Computed values

| formula | space group | method | result |
|---|---|---|---|
| Cu$_3$In$_2$AlO$_6$ | C2/m, no. 12 | DFT-PBEsol | conventional cell volume (24 atoms) 296.8 Å³; volume per atom 12.37 Å³ |
| Li2AlO(BO3) | P21/c | DFT (r2SCAN) | volume of the conventional unit cell (32 atoms) 324.2 Å³ |
| MnSeO$_3$ | Pnma, no. 62 | DFT (r2SCAN) | volume of the unit cell 246.0 Å³; number of formula units Z 4; volume per atom 12.30 Å³ |
| CuS$_2$Cl | C222$_1$, no. 20 | rVV10 | volume of the unit cell 366.9 Å³; number of atoms in the cell 16 |
| Al$_3$Ru$_2$ | P$\bar{3}$m1, no. 164 | PET-OMat-S (machine-learned potential) | unit cell volume (5 atoms) 78.30 Å³; volume per atom 15.66 Å³ |
| Pt$_2$PdSi | P2$_1$/m, no. 11 | PET-OMat-S (machine-learned potential) | volume of the unit cell (8 atoms) 131.7 Å³ |
| Hg$_3$SeTe$_2$ | P$\bar{3}$m1, no. 164 | SevenNet-l3i5 (machine-learned potential) | unit cell volume 165.4 Å³; number of formula units Z 1; volume per atom 27.56 Å³ |
| Sc$_2$ZnSe | Cmcm, no. 63 | PET-MAD-S 1.6 (machine-learned potential) | cell volume 320.2 Å³; number of atoms in the cell 16 |
| fluorite-type CoSi$_2$ | - | MACE-MPA-0 (machine-learned potential) | conventional cell volume 155.6 Å³; number of atoms in the cell 12; volume per atom 12.97 Å³ |
| SrPd$_3$Ga$_2$ | P6/mmm, no. 191 | DFT (r2SCAN) | unit cell volume 110.6 Å³; number of formula units Z 1 |
| Co2Cu3 | R-3m | DFT-PBE | unit cell volume (hexagonal axes, Z = 3) 173.1 Å³; volume per atom 11.54 Å³ |
| AgGe2As3 | Cc | DFT (r2SCAN) | unit cell volume 573.6 Å³; number of formula units Z 4 |
| Ag$_2$IBr | P4/mmm, no. 123 | PBE+D3 | cell volume 105.7 Å³; number of formula units Z 1 |
| TlPbI3 | Cmcm | DFT-PBEsol | conventional cell volume 793.2 Å³; number of atoms in the cell 20; volume per atom 39.66 Å³ |
| CdFe$_2$F$_6$ | C2/m, no. 12 | DFT-PBE | cell volume 240.7 Å³; number of formula units Z 2 |
| HgMnFeO$_4$ | Pc, no. 7 | PBE+U | unit-cell volume (14 atoms) 171.6 Å³ |
| Ca$_4$Mg$_2$Sb$_2$S$_3$ | P$\bar{3}$m1, no. 164 | r2SCAN+rVV10 | volume of the unit cell (Z = 1) 277.9 Å³; volume per atom 25.26 Å³ |
| FeAlB | Cmcm | DFT (r2SCAN) | unit cell volume (Z = 4) 120.5 Å³ |
| La2YAlO6 | R-3 | DFT-PBEsol | volume of the conventional unit cell (hexagonal axes, Z = 3) 391.1 Å³ |
| HfNb$_4$N$_5$ | I4/mmm, no. 139 | MACE-MPA-0 (machine-learned potential) | unit-cell volume (20 atoms) 223.9 Å³ |
| NaLi15O8 | F-43m | DFT (r2SCAN) | cell volume 807.4 Å³; number of formula units Z 4; volume per atom 8.410 Å³ |
| Zr$_4$Si$_2$CN | P$\bar{3}$m1, no. 164 | DFT (LDA) | volume of the unit cell 122.0 Å³; number of formula units Z 1; volume per atom 15.25 Å³ |
| In$_4$GaAs$_4$N | I4/m, no. 87 | DFT (r2SCAN) | unit cell volume (Z = 2) 405.7 Å³ |
| Hf$_2$S$_3$Se | Pm, no. 6 | vdW-DF-cx | unit cell volume 136.0 Å³; number of formula units Z 1 |